{"formula": "SrCd2Br6", "sg": "Pbcn", "xc": "rev-vdW-DF2", "cell volume [Å³]": 1084, "number of atoms in the cell": 36, "volume per atom [Å³]": 30.11}
{"formula": "CmClF2", "sg": "Cmcm", "xc": "r2SCAN meta-GGA", "cell volume (16 atoms) [Å³]": 275.7}
{"formula": "Cd3Zn3S2Se4", "sg": "P3m1", "xc": "Stillinger-Weber (force field)", "cell volume (12 atoms) [Å³]": 290.7, "volume per atom [Å³]": 24.23}
{"formula": "SnPbCd2Zn4Te8", "sg": "Pm", "xc": "PET-MAD-S 1.6 (machine-learned potential)", "cell volume (16 atoms) [Å³]": 524.6, "volume per atom [Å³]": 32.79}
{"formula": "SbI3 (antimony triiodide)", "sg": "P6_3", "xc": "DFT-LDA", "cell volume [Å³]": 306.0, "number of atoms in the cell": 8}
{"formula": "SrFeHgGa2", "sg": "P4/mmm", "xc": "SevenNet-0 (machine-learned potential)", "remark": "not the ground state", "cell volume (5 atoms) [Å³]": 110.5, "volume per atom [Å³]": 22.10}
{"formula": "KCu2AsSe4", "sg": "I-42m", "xc": "r2SCAN+rVV10", "cell volume [Å³]": 381.4, "number of formula units Z": 2}
{"formula": "hexagonal cobalt(II) sulfide", "xc": "r2SCAN meta-GGA", "cell volume [Å³]": 49.27, "number of atoms in the cell": 4}
{"formula": "Pb2V2O5(SeO3)2", "sg": "P-1", "xc": "DFT (PBE)", "cell volume [Å³]": 505.9, "number of formula units Z": 2}
{"formula": "NbWCN", "sg": "P3m1", "xc": "SevenNet-l3i5 (machine-learned potential)", "cell volume (4 atoms) [Å³]": 43.55, "volume per atom [Å³]": 10.89}
{"formula": "Rb2AuBi", "sg": "Cmcm", "xc": "r2SCAN+rVV10", "cell volume (16 atoms) [Å³]": 610.6}
{"formula": "In3AlAs4", "sg": "Pm", "xc": "r2SCAN meta-GGA", "cell volume [Å³]": 215.6, "number of atoms in the cell": 8, "volume per atom [Å³]": 26.94}
{"formula": "La5W2O12", "sg": "C2/m", "xc": "r2SCAN meta-GGA", "cell volume [Å³]": 582.9, "number of atoms in the cell": 38}
{"formula": "TaNb2Mo5", "sg": "I4/mmm", "xc": "r2SCAN meta-GGA", "cell volume [Å³]": 262.7, "number of formula units Z": 2, "volume per atom [Å³]": 16.42}
{"formula": "Bi2TeSe", "sg": "P3m1", "xc": "PBE+D3(BJ)", "cell volume (12 atoms) [Å³]": 374.9}
{"formula": "Y3Pt12Zn", "sg": "P4/mmm", "xc": "r2SCAN meta-GGA", "cell volume (16 atoms) [Å³]": 265.4, "volume per atom [Å³]": 16.59}
{"formula": "MnGaSi", "sg": "Pnma", "xc": "r2SCAN meta-GGA", "cell volume (Z = 4) [Å³]": 144.5, "volume per atom [Å³]": 12.05}
{"formula": "HgPbSTe", "sg": "R3m", "xc": "DFT (PBE)", "cell volume (hexagonal axes, 12 atoms) [Å³]": 437.0}
{"formula": "BaTaNO2", "sg": "P4mm", "xc": "MS0", "cell volume (5 atoms) [Å³]": 72.20}
{"formula": "ZrMoN", "sg": "P3m1", "xc": "DFT (PBEsol)", "cell volume [Å³]": 41.36, "number of atoms in the cell": 3}
{"formula": "BaSr2AlO", "sg": "P4/mmm", "xc": "MACE-MPA-0 (machine-learned potential)", "cell volume [Å³]": 147.7, "number of formula units Z": 1, "volume per atom [Å³]": 29.54}
{"formula": "GaSe2", "sg": "P-1", "xc": "r2SCAN+D4", "cell volume [Å³]": 155.4, "number of atoms in the cell": 6}
{"formula": "VNi6Rh2", "sg": "C2/m", "xc": "r2SCAN meta-GGA", "cell volume [Å³]": 207.7, "number of formula units Z": 2}
{"formula": "Mg3MoO6", "sg": "R-3", "xc": "HSEsol", "cell volume (hexagonal axes, Z = 6) [Å³]": 634.2}